Compound & Space group & Functional & Result \\
\hline
SnGe2Si & Pc & r²SCAN & volume of the unit cell 1970 Å³; number of formula units Z 20 \\
NbSi5C6 & P3m1 & LDA & volume of the unit cell (12 atoms) 129.9 Å³; volume per atom 10.83 Å³ \\
Cs3SbS2F4 & P1 & r2SCAN+rVV10 & volume of the unit cell (20 atoms) 530.6 Å³ \\
TbWB4 & Pbam & r²SCAN & volume of the unit cell 255.4 Å³; number of formula units Z 4 \\
MoCr2Si & P42/mmc & r²SCAN & volume of the unit cell 104.2 Å³; number of atoms in the cell 8 \\
CaFe2TiO6 & R3 & MACE-MPA-0 (machine-learned potential) & volume of the unit cell (hexagonal axes, Z = 3) 342.5 Å³ \\
ordered MoTe1.5S0.5 & Cm & r2SCAN+rVV10 & volume of the unit cell (24 atoms) 574.6 Å³; volume per atom 23.94 Å³ \\
LaSrMg4 & F-43m & PBEsol & volume of the unit cell (24 atoms) 690.1 Å³ \\